Formula & Symmetry & Functional & E(VB) − E(VB−1) [eV] \\
\hline
AgLaSrTe3 & C2/m & r2SCAN+rVV10 & 0.13 \\
tetragonal Bi4O12Ti3 & - & r²SCAN & 0.44 \\
Al2Ba3O8Zr & P-3m1 & r²SCAN & 0.00 \\
Pb(SeH)I & P63mc & r2SCAN+rVV10 & 0.00 \\
Sr3H5Cl & Cmcm & r²SCAN & 0.80 \\
N3Sr3V & Cmcm & r²SCAN & 0.00 \\
C9H6BrNO2 & P2_1/c & r2SCAN+rVV10 & 0.00 \\
Sr6As3P & P21/c & r2SCAN+rVV10 & 0.00 \\